Simulation summary

Task: estimate the DFT (r2SCAN) result for CsBC3BrF9 in P2_13.
Answer: elastic stiffness constant C11 14.6 GPa, elastic stiffness constant C12 5.3 GPa and elastic stiffness constant C44 3.5 GPa

Q: What does DFT (r2SCAN) give for Y2Ti2O7 in Cmc2_1?
A: The elastic stiffness constant C44 is 21.5 GPa, the elastic stiffness constant C55 is 103 GPa and the elastic stiffness constant C66 is 64.9 GPa.

Task: estimate the DFT (r2SCAN) result for Sr2Ge2S5 in P21/c.
Answer: elastic stiffness constant C11 62.4 GPa, elastic stiffness constant C12 23.5 GPa, elastic stiffness constant C13 26.7 GPa, elastic stiffness constant C22 73.0 GPa, elastic stiffness constant C23 22.3 GPa and elastic stiffness constant C33 54.7 GPa

Task: estimate the DFT (r2SCAN) result for Pd3Pt4Zn in C2/m.
Answer: elastic stiffness constant C46 -3.9 GPa